Calculated properties

[r2SCAN meta-GGA] tetragonal LaMgPdGe2 [I-4m2, No. 119]: phonon energy below which half of the resistivity at 77 K lies = 12 meV
[r2SCAN meta-GGA] tetragonal Mg4MnAu5 [P4/mmm, No. 123]: electrons per atom (filled shells, Mn 3d) = 5.5, band centre from the Fermi level (filled shells, Mn 3d) = -3.47 eV, electrons per atom (filled shells, Au 5d) = 9.8, band centre from the Fermi level (filled shells, Au 5d) = -5.08 eV